CdSnNAs (space group R3m) was studied in PET-OMAD-S (machine-learned potential), where its cell volume (hexagonal axes, 12 atoms) equals 250.8 Å³. PbHg2ZnS4 (space group R3m) was studied in PET-OMat-S (machine-learned potential), where its volume of the conventional unit cell (hexagonal axes) equals 649.3 Å³ and its number of formula units Z equals 3. CaScAu2 (space group Fm-3m) was studied in DFT-PBEsol, where its unit-cell volume (Z = 4) equals 328.0 Å³ and its volume per atom equals 20.50 Å³. the Ac-Sn compound AcSn3 (space group Fm-3m) was studied in DFT-r2SCAN, where its cell volume V equals 970.9 Å³, its number of atoms in the cell equals 32 and its volume per atom equals 30.34 Å³. BiAs2Te3 (space group P-3m1) was studied in SCAN+rVV10, where its unit cell volume (12 atoms) equals 338.9 Å³. BaZnIn3 (space group I-4m2) was studied in DFT-PBEsol, where its cell volume V equals 270.0 Å³, its number of atoms in the cell equals 10 and its volume per atom equals 27.00 Å³. the titanium vanadium molybdenum nitride Ti2VMoN2 (space group Imm2) was studied in DFT (LDA), where its cell volume equals 137.2 Å³ and its number of atoms in the cell equals 12. the Mg-Sc-Ni compound Mg2ScNi3 (space group P4/mmm) was studied in MACE-MPA-0 (machine-learned potential), where its unit cell volume (6 atoms) equals 88.45 Å³. Within PET-OMat-S (machine-learned potential), GeSiS2Se2 (space group C2) (remark: doubtful: it relaxed to a cell whose proportions differ from the given one's by over 8%) is found to have a unit cell volume of 320.6 Å³, a number of formula units Z of 2 and a volume per atom of 26.72 Å³. PdSnS4 (space group R-3m) was studied in r2SCAN+rVV10, where its conventional cell volume (hexagonal axes) equals 378.0 Å³ and its number of atoms in the cell equals 18. Within PET-OMAD-S (machine-learned potential), SnWO5 (space group Pmn21) is found to have a unit cell volume (Z = 2) of 196.7 Å³. Within DFT-HSE06, the calcium aluminum fluoride CaAlF6 (space group Fm-3m) is found to have a unit cell volume of 530.2 Å³, a number of formula units Z of 4 and a volume per atom of 16.57 Å³.